MgLa4Ag2Zn (space group R-3m) was studied in DFT (r2SCAN), where its unit cell volume (hexagonal axes) equals 680.0 Å³, its number of formula units Z equals 3 and its volume per atom equals 28.33 Å³.
K3BiSe4 (space group #62) was studied in DFT (r2SCAN), where its unit cell volume (Z = 4) equals 1133 Å³.